DFT results

EAM (force field) gives Ti3Co2Al3 in P-62m (remark: doubtful: it relaxed to a cell whose proportions differ from the given one's by over 8%) a Voigt–Reuss–Hill shear modulus of 28.34 GPa, a VRH-averaged elastic modulus E of 76.50 GPa, a single-crystal elastic constant C11 of 108.3 GPa, a single-crystal elastic constant C12 of 69.01 GPa, a single-crystal elastic constant C13 of 68.29 GPa and a single-crystal elastic constant C33 of 139.1 GPa.